First-principles data

At the r2SCAN+SOC level, hole transport in orthorhombic palladium disulfide in Pbca (remark: The undoped crystal's own electrons and holes change the coefficient by 10 μV/K or more up to 10¹⁹ per cm³ at 300 K, up to 10²⁰ at 600 K and up to 10²⁰ at 900 K, and the second set's often at heavier doping and lower temperature too. Those values, of which some even have their sign reversed, hang on the gap, and on giving electrons and holes the same relaxation time. r2SCAN usually makes a gap too narrow. HSE06 gives these bands a gap of 0.86 eV) shows a maximum PF/τ at 900 K with a Seebeck coefficient of at least 100 μV/K in magnitude of 21 ×10¹⁰ W/(m K² s). At the r2SCAN shifted to the HSE06 gap+SOC level, Bi2K2CsBr9 in P321 shows a calculated optical absorption onset relative to Eg of 0.19 eV, an energy at which direct absorption first reaches 10 per micrometre of 2.59 eV, a direct contribution to the absorption coefficient at 589 nm of 0.00 per μm and a η_max of an ideal 0.5 μm thick solar cell (direct transitions only) of 13.8 %.